DFT results

1. Ba3SrZr2Sn2O12 (space group I4mm): rigid-ion Morse (force field) conventional cell volume 572.4 Å³, number of formula units Z 2, volume per atom 14.31 Å³
2. SrCu3Ag2 (space group Imm2): WC conventional cell volume 208.5 Å³, number of atoms in the cell 12
3. Os₂FeSn (space group Fm3̄m): PBEsol conventional cell volume (Z = 4) 236.8 Å³
4. Sc₄GaC₂Sb (space group P6̄m2): r2SCAN conventional cell volume (Z = 1) 140.7 Å³
5. Ba₄SbTe₂I (space group I4/mmm): HSE06 conventional cell volume 711.2 Å³, number of atoms in the cell 16
6. rock salt MgO: r2SCAN conventional cell volume (Z = 4) 73.83 Å³
7. Cu₃AlP₂ (space group P4₂/mcm): r2SCAN+rVV10 conventional cell volume (12 atoms) 169.3 Å³
8. NiAu₂Zn₃ (space group P4/mmm): r2SCAN conventional cell volume 85.58 Å³, number of atoms in the cell 6, volume per atom 14.26 Å³
9. Mg₂SnO₄ (space group C2/m): r2SCAN conventional cell volume (14 atoms) 176.5 Å³, volume per atom 12.61 Å³
10. GdNi₄In (space group F4̄3m): PBEsol+U conventional cell volume 339.5 Å³, number of atoms in the cell 24
11. Mn₂FeBe₃ (space group Cm): r2SCAN conventional cell volume (12 atoms) 122.9 Å³
12. Co₄Pt₅Ni₄ (space group I4/m): r2SCAN conventional cell volume (26 atoms) 330.4 Å³
13. PtCdAl₂ (space group Cmcm): r2SCAN conventional cell volume 281.8 Å³, number of atoms in the cell 16
14. HfS₃ (space group P2₁/m): rev-vdW-DF2 conventional cell volume 162.8 Å³, number of formula units Z 2
15. La3Mn4Ni9B2 (space group P6/mmm): PBE conventional cell volume 256.7 Å³, number of formula units Z 1
16. LiFeI₄ (space group I4̄): HISS (remark: not the ground state) conventional cell volume (Z = 2) 504.7 Å³